According to PET-OMat-S (machine-learned potential), Ce₄Mn₄SiGe₃ (I4mm) has a highest zone-centre vibration of the computed cell of 334.1 cm⁻¹ and an energy of mixing from CeMnSi and CeMnGe in the P4/nmm structure of 1.79 meV/atom.

According to HSE06, In₂Ga₂Al₂SbAs₅ (P1) has a highest zone-centre vibration of the computed cell of 357.9 cm⁻¹ and an energy of mixing from InGaAlAs3 and InGaAlSb3 in the Cc structure of 7.790 meV/atom.

According to r²SCAN, Tl₂SBr₆ (Fm-3m) has a highest zone-centre vibration of the computed cell of 294.6 cm⁻¹.

According to AM05, Be₄S₃O (P-43m) has a highest zone-centre vibration of the computed cell of 699.9 cm⁻¹ and an energy of mixing from BeS and BeO in the F-43m structure of 174.2 meV/atom.

According to HSE06, In₂SSe₂ (Cm) has a highest zone-centre vibration of the computed cell of 351.6 cm⁻¹.

At the PBEsol level, Zn₃CdSb₈ (P1) shows a highest zone-centre vibration of the computed cell of 207.1 cm⁻¹ and an energy of mixing from ZnSb2 and CdSb2 in the Pna21 structure of 4.864 meV/atom.